We ran DFT-PBEsol on Au(Be) in B3 beryllium selenide (1 in every 27 substituted) (remark: doubtful) and found that its net spin magnetization integrated over the cell is 0.243 Bohr magnetons and its largest atomic spin magnetic moment is 0.047 Bohr magnetons.
When neutral V(In) in In2GaAl3Sb6 (space group Pmm2) (48-atom supercell) is calculated with DD-r2SCANH (remark: doubtful), the net spin magnetization integrated over the cell is 1 Bohr magnetons.
We ran PBEsol+SOC on W(V) in scheelite-type yttrium vanadate (space group I41/a) (1 in every 4 substituted) and found that its net spin magnetization integrated over the cell is 0.995 Bohr magnetons, its largest atomic spin magnetic moment is 0.359 Bohr magnetons and its maximum absolute local orbital moment is 0.001 Bohr magnetons.
We ran SCAN on O(F) (next to 1 Co and 2 Mg) in MgCoF4 (space group Cmmm) (12.5% O doping, +1% biaxial strain in the (001) plane ({001} in the parent tetragonal cell)) and found that its net spin magnetization integrated over the cell is 7 Bohr magnetons and its largest atomic spin magnetic moment is 3.036 Bohr magnetons.
When Ir substituting for Sn in Sn2TiO4 (space group P42/mbc) (1 in 8) is calculated with r2SCAN+D3(BJ), the net spin magnetization integrated over the cell is 1 Bohr magnetons and the largest atomic spin magnetic moment is 0.544 Bohr magnetons.
We ran DFT (r2SCAN) on K(La) in fergusonite lanthanum orthoniobate (space group C2/c) (1 in every 4 substituted) and found that its net spin magnetization integrated over the cell is 2 Bohr magnetons and its largest atomic spin magnetic moment is 0.504 Bohr magnetons.
When N substituting for O in Ba2RuFeO6 (space group Fm-3m) (1 in 24) is calculated with DFT-PBEsol (remark: not the ground state; doubtful: the cells may be in different spin or electronic states, so their differences needn't come from the stated change), the net spin magnetization integrated over the cell is 21.67 Bohr magnetons.
We ran MGGAC on a neutral Br vacancy (site 2 of 2) in Tl2PdClBr3 (space group Amm2) (28-atom cell) and found that its net spin magnetization integrated over the cell is 0.997 Bohr magnetons and its largest atomic spin magnetic moment is 0.784 Bohr magnetons.
When Rh(Ta) in rhombohedral Ba2BiTaO6 (1 in every 4 substituted) is calculated with DFT-PBEsol, the net spin magnetization integrated over the cell is 2 Bohr magnetons and the largest atomic spin magnetic moment is 0.927 Bohr magnetons.
When Pb(Rh) in ScZnRhO4 (space group Imma) (1 in every 4 substituted) is calculated with DFT (LDA) (remark: doubtful), the net spin magnetization integrated over the cell is 0.007 Bohr magnetons and the largest atomic spin magnetic moment is 0.001 Bohr magnetons.
When Au(B) in magnesium boronitride (space group P63/mmc) (1 in every 6 substituted) is calculated with MS-PBEl, the net spin magnetization integrated over the cell is 2.001 Bohr magnetons and the largest atomic spin magnetic moment is 0.397 Bohr magnetons.
When neutral He(i) in Eu2H3Br (space group P-3m1) (24-atom supercell) is calculated with PBEsol+SOC (remark: doubtful), the net spin magnetization integrated over the cell is 55.69 Bohr magnetons, the largest atomic spin magnetic moment is 6.598 Bohr magnetons and the maximum absolute local orbital moment is 0.136 Bohr magnetons.
We ran DFT-PBEsol on As(Te) (next to 4 Hg) in Mg3Hg2ZnTe6 (space group P3m1) (1 in every 18 substituted) (remark: doubtful: the moment doesn't fit the electron count, so bands are partly filled on this k-mesh) and found that its net spin magnetization integrated over the cell is 0.508 Bohr magnetons and its largest atomic spin magnetic moment is 0.047 Bohr magnetons.
We ran HISS on Hf(Ca) (10-fold site) in Ca3SiO (space group Imma) (1 in every 18 substituted) (remark: doubtful) and found that its net spin magnetization integrated over the cell is 0.250 Bohr magnetons and its largest atomic spin magnetic moment is 0.141 Bohr magnetons.
We ran EV93 on Sr substituting for Sc in 2H-ScCuO2 (space group P63/mmc) (1 in 8) and found that its net spin magnetization integrated over the cell is 1.002 Bohr magnetons and its largest atomic spin magnetic moment is 0.117 Bohr magnetons.
When Cr(In) in WZ indium monoarsenide (1 in every 18 substituted) is calculated with HISS, the net spin magnetization integrated over the cell is 3 Bohr magnetons and the largest atomic spin magnetic moment is 3.461 Bohr magnetons.
When W(Ca) in fluorite calcium difluoride (1 in every 8 substituted) is calculated with vdW-DF2, the net spin magnetization integrated over the cell is 4 Bohr magnetons and the largest atomic spin magnetic moment is 3.026 Bohr magnetons.
We ran r2SCAN+rVV10 on Cl substituting for Br (5-fold site) in Na2FeBr4 (space group Cmmm) (12.5% Cl) and found that its net spin magnetization integrated over the cell is 8 Bohr magnetons and its largest atomic spin magnetic moment is 3.635 Bohr magnetons.
When Rb(Sr) (8-fold site) in strontium orthogermanate (space group P21/c) (1 in every 8 substituted) is calculated with DFT-PBEsol, the net spin magnetization integrated over the cell is 1 Bohr magnetons and the largest atomic spin magnetic moment is 0.396 Bohr magnetons.
We ran DFT-PBEsol on neutral V(F) (site 3 of 3) in alpha-sodium aluminum hexafluoride (40-atom supercell) and found that its net spin magnetization integrated over the cell is 1 Bohr magnetons and its largest atomic spin magnetic moment is 0.051 Bohr magnetons.
We ran r2SCAN+rVV10 on neutral V(Fe) in Ta5Mo4Fe (space group P4/mmm) (40-atom supercell) (remark: doubtful) and found that its net spin magnetization integrated over the cell is 1.551 Bohr magnetons.
We ran DFT (r2SCAN) on neutral V(K) in K2Pb2O3 (space group I213) (28-atom supercell) (remark: doubtful) and found that its net spin magnetization integrated over the cell is 0.481 Bohr magnetons and its largest atomic spin magnetic moment is 0.051 Bohr magnetons.
We ran MGGAC on Pb(Al) in K2AlH5 (space group P4/mmm) (1 in every 4 substituted) and found that its net spin magnetization integrated over the cell is 0.963 Bohr magnetons and its largest atomic spin magnetic moment is 0.207 Bohr magnetons.
We ran DFT (r2SCAN) on Cu substituting for B in zinc-blende BP (3.7% Cu) (remark: doubtful) and found that its net spin magnetization integrated over the cell is 0.296 Bohr magnetons and its largest atomic spin magnetic moment is 0.050 Bohr magnetons.
We ran HISS on Sr(Y) in YFeC (space group P42/mmc) (1 in every 8 substituted) (remark: doubtful) and found that its net spin magnetization integrated over the cell is 21.74 Bohr magnetons.
We ran MS0 on Ir substituting for W in WO3 (space group Pm-3m) (1 in 8) (remark: doubtful: the moment doesn't fit the electron count, so bands are partly filled on this k-mesh) and found that its net spin magnetization integrated over the cell is 2.333 Bohr magnetons and its largest atomic spin magnetic moment is 0.964 Bohr magnetons.
When As(O) in Rb2CdSe2O6 (space group R-3m) (1 in every 24 substituted) is calculated with TM, the net spin magnetization integrated over the cell is 1 Bohr magnetons and the largest atomic spin magnetic moment is 0.377 Bohr magnetons.
We ran DFT-PBEsol on neutral Li(i) in CaInGaF6 (space group P312) (27-atom supercell) and found that its net spin magnetization integrated over the cell is 1 Bohr magnetons and its largest atomic spin magnetic moment is 0.125 Bohr magnetons.
We ran DFT (r2SCAN) on Mn(Ge) in hexagonal GST147 (space group P-3m1) (1 in every 4 substituted) and found that its net spin magnetization integrated over the cell is 5 Bohr magnetons and its largest atomic spin magnetic moment is 4.321 Bohr magnetons.
We ran DFT (r2SCAN) on Hf(Ta) in wolframite-type scandium orthotantalate (1 in every 4 substituted) and found that its net spin magnetization integrated over the cell is 0.999 Bohr magnetons and its largest atomic spin magnetic moment is 0.159 Bohr magnetons.
We ran DFT-PBEsol on neutral V(In) (site 2 of 5) in ordered In0.625Al0.375P0.875As0.125 (space group R3m) (64-atom supercell) (remark: doubtful) and found that its net spin magnetization integrated over the cell is 1.074 Bohr magnetons.
We ran r2SCAN+D3(BJ) on neutral Te(Zn) (site 2 of 7) in Zn7S6Te (space group R3m) (42-atom supercell) and found that its net spin magnetization integrated over the cell is 0.000 Bohr magnetons and its largest atomic spin magnetic moment is 0.000 Bohr magnetons.